tetragonal LaOCl(001) on tetragonal Mg2NF(001) / r²SCAN+rVV10 with HSE06 band edges / valence offset (film less substrate): -2.20 eV / conduction offset (film less substrate): -0.27 eV
R-3m CuAlO2(01-12) on F-43m CdTe(100) / r²SCAN+rVV10 with HSE06 band edges / valence offset (film less substrate): -1.11 eV / conduction offset (film less substrate): 1.10 eV
cubic BeTe(111)B on orthorhombic Cu2HgSiSe4(010) / r²SCAN+rVV10 with HSE06 band edges / valence offset (film less substrate): 0.43 eV / conduction offset (film less substrate): 1.77 eV
rhombohedral CaSnO3(01-12) on triclinic Nb2Se9(010) / r²SCAN+rVV10 with HSE06 band edges / valence offset (film less substrate): -2.43 eV / conduction offset (film less substrate): 0.89 eV
tetragonal InGaSb2(100) [zincblende (110)] on cubic GaSb(110) / HSE06 hybrid DFT (remark: not checked against measurements) / valence offset (film less substrate): 0.12 eV / conduction offset (film less substrate): -0.41 eV
tetragonal ZnSnSb2(110) on tetragonal HgCdTe2(100) [zincblende (110)], coincidence cell 2 / r²SCAN+rVV10 with dielectric-dependent hybrid r²SCAN band edges (remark: not checked against measurements) / valence offset (film less substrate): 0.54 eV / conduction offset (film less substrate): 0.36 eV
orthorhombic MgGeN2(010) on orthorhombic BiNbO4(010) / r²SCAN+rVV10 with HSE06 band edges / valence offset (film less substrate): 1.21 eV / conduction offset (film less substrate): 1.23 eV
tetragonal ZnSnAs2(101) on cubic Li2O(111) / r²SCAN+rVV10 with HSE06 band edges / valence offset (film less substrate): 1.53 eV / conduction offset (film less substrate): -4.49 eV
F-43m GaN(111)A on P63/mmc WSe2(0001) / r²SCAN+rVV10 with HSE06 band edges / valence offset (film less substrate): -0.34 eV / conduction offset (film less substrate): 1.24 eV
orthorhombic RuAl2(001) on orthorhombic PtF4(010) / r²SCAN+rVV10 with HSE06 band edges / valence offset (film less substrate): 2.40 eV / conduction offset (film less substrate): -0.30 eV
Fd-3m Si(100) on P63mc GaN(11-20) / r²SCAN+rVV10 with HSE06 band edges / valence offset (film less substrate): 2.13 eV / conduction offset (film less substrate): 0.04 eV; vs observed: the interface of GaN with Si: valence band offset 1.8 eV (in size), conduction band offset 0.5 eV (in size)
Fm-3m KI(100) on F-43m BeSe(110) / r²SCAN+rVV10 with HSE06 band edges / valence offset (film less substrate): -0.509 eV / conduction offset (film less substrate): 0.866 eV
rhombohedral Al2O3(01-12) on rhombohedral SrCN2(11-20) / r²SCAN+rVV10 with HSE06 band edges / valence offset (film less substrate): -1.48 eV / conduction offset (film less substrate): 2.31 eV
P-4m2 Si3Ge(112) [diamond structure (110)] on F-43m ZnS(110) / r²SCAN+rVV10 with HSE06 band edges (remark: not checked against measurements) / valence offset (film less substrate): 2.02 eV / conduction offset (film less substrate): -0.56 eV
tetragonal ZnGeP2(110) on tetragonal Ga2AsP(100) [zincblende (110)] / r²SCAN+rVV10 with dielectric-dependent hybrid r²SCAN band edges (remark: not checked against measurements) / valence offset (film less substrate): -0.15 eV / conduction offset (film less substrate): -0.12 eV
hexagonal CuScO2(11-20) on cubic Ge(100) / r²SCAN+rVV10 with HSE06 band edges / valence offset (film less substrate): -1.87 eV / conduction offset (film less substrate): 1.11 eV
tetragonal WO3(001) on tetragonal SrZnF4(001) / r²SCAN+rVV10 with HSE06 band edges / valence offset (film less substrate): 1.54 eV / conduction offset (film less substrate): -4.45 eV
Cmc21 Cs2S3(010) on Cmc21 SrBi2Ta2O9(100) / r²SCAN+rVV10 with HSE06 band edges / valence offset (film less substrate): 1.66 eV / conduction offset (film less substrate): 0.337 eV
tetragonal BAsO4(100) on tetragonal NiF2(110) / r²SCAN+rVV10 with HSE06 band edges / valence offset (film less substrate): -1.37 eV / conduction offset (film less substrate): -0.62 eV
C2/m AlNbO4(001) on Fm-3m PbS(111) / r²SCAN+rVV10 with HSE06 band edges / valence offset (film less substrate): -4.58 eV / conduction offset (film less substrate): 0.0967 eV
tetragonal CuInSe2(110) on tetragonal AlInAs2(112) [zincblende (110)], coincidence cell 2 / HSE06 hybrid DFT (remark: not checked against measurements) / valence offset (film less substrate): -0.06 eV / conduction offset (film less substrate): -0.73 eV
R3m Sb2TeSe2(0001) on Pnma GeS(001) / r²SCAN+rVV10 with HSE06 band edges / valence offset (film less substrate): -0.0891 eV / conduction offset (film less substrate): -1.27 eV
Fm-3m SrS(100) on P2/c MgWO4(010) / r²SCAN+rVV10 with HSE06 band edges / valence offset (film less substrate): 2.66 eV / conduction offset (film less substrate): 1.27 eV
orthorhombic RuAl2(101) on orthorhombic GeF2(100) / r²SCAN+rVV10 with HSE06 band edges / valence offset (film less substrate): 3.25 eV / conduction offset (film less substrate): -1.30 eV
hexagonal BeO(0001)A on rhombohedral MoS2(0001) / r²SCAN+rVV10 with HSE06 band edges / valence offset (film less substrate): -1.87 eV / conduction offset (film less substrate): 6.32 eV
cubic GaP(100) on orthorhombic BaCO3(101) / r²SCAN+rVV10 with HSE06 band edges / valence offset (film less substrate): 3.39 eV / conduction offset (film less substrate): -0.67 eV
Pnma SrIn2O4(001) on Ia-3 Sc2O3(100) / r²SCAN+rVV10 with HSE06 band edges / valence offset (film less substrate): 0.02 eV / conduction offset (film less substrate): -2.18 eV
hexagonal WS2(0001) on orthorhombic SrBi2Ta2O9(110) / r²SCAN+rVV10 with HSE06 band edges / valence offset (film less substrate): 1.55 eV / conduction offset (film less substrate): -0.68 eV
F-43m BAs(110) on F-43m ZnSe(110) / r²SCAN+rVV10 with HSE06 band edges / valence offset (film less substrate): 0.960 eV / conduction offset (film less substrate): 0.373 eV
tetragonal BaMoO4(001) on trigonal BaSb2O6(10-12) / r²SCAN+rVV10 with HSE06 band edges / valence offset (film less substrate): 0.00427 eV / conduction offset (film less substrate): 0.664 eV
tetragonal SrWO4(001) on cubic RuS2(100) / r²SCAN+rVV10 with HSE06 band edges / valence offset (film less substrate): -2.90 eV / conduction offset (film less substrate): 1.30 eV
tetragonal ZnSnAs2(110) on tetragonal CuInSe2(110) / r²SCAN+rVV10 (remark: not checked against measurements) / valence offset (film less substrate): 0.01 eV / conduction offset (film less substrate): 0.28 eV